Calculated properties

Ca2O3Y in #71
functional: DFT (r2SCAN)
unit cell volume: 164.3 Å³
number of formula units Z: 2